Computed values

Mg3V2Al18 (Fd-3m) / r²SCAN / shear modulus 62.5 GPa / Young's modulus 153 GPa / Poisson ratio 0.23 / density 2.89 g/cm³ / hydrostatic bulk modulus 93.9 GPa / universal anisotropy index 0.05
GaAlVF₆ (No. 149) / r2SCAN+U / shear modulus 14.1 GPa / Young's modulus 38.2 GPa / Poisson ratio 0.35 / density 3.29 g/cm³ / hydrostatic bulk modulus 37.0 GPa / universal anisotropy index 1.3
WC-type niobium nitride / GGA-PBEsol / shear modulus 227 GPa / Young's modulus 556 GPa [observed: NbN (hexagonal): Young's modulus = 480 GPa; NbN (phase not stated): shear modulus = 156 GPa (isotropic average)]
Ti2MoNi (Fm-3m) / r²SCAN / shear modulus 83.4 GPa / Young's modulus 217 GPa / Poisson ratio 0.30 / density 7.24 g/cm³ / hydrostatic bulk modulus 179 GPa / universal anisotropy index 0.14
Mg3ZnTe4 (P-43m) / r2SCAN+rVV10 / shear modulus 15.1 GPa / Young's modulus 40.3 GPa / Poisson ratio 0.34 / density 4.20 g/cm³ / hydrostatic bulk modulus 41.5 GPa / universal anisotropy index 0.84
Cs₂US₄ (No. 139) / r2SCAN+rVV10 / shear modulus 11.2 GPa / Young's modulus 30.2 GPa / Poisson ratio 0.35 / density 4.54 g/cm³ / hydrostatic bulk modulus 31.0 GPa / universal anisotropy index 14
Ti₃HgC₂ (No. 194) / r²SCAN / shear modulus 99.6 GPa / Young's modulus 248 GPa
Ta₂Mn₃Ru (No. 194) / r²SCAN / shear modulus 111 GPa / Young's modulus 276 GPa / Poisson ratio 0.24 / density 12.2 g/cm³ / hydrostatic bulk modulus 176 GPa / universal anisotropy index 0.04
Mg₆RhIn₂ (No. 189) / r²SCAN / shear modulus 30.5 GPa / Young's modulus 76.7 GPa / Poisson ratio 0.26 / density 4.27 g/cm³ / hydrostatic bulk modulus 52.7 GPa / universal anisotropy index 0.11
ZnBe₂S₃ (No. 43) / r²SCAN / shear modulus 55.3 GPa / Young's modulus 138 GPa / Poisson ratio 0.25 / density 3.11 g/cm³ / hydrostatic bulk modulus 90.3 GPa / universal anisotropy index 0.50
Mg₅SiSb (No. 123) / r²SCAN / shear modulus 19 GPa / Young's modulus 49 GPa
CaNd6Se8 (Fm-3m) / r²SCAN / shear modulus 38 GPa / Young's modulus 96 GPa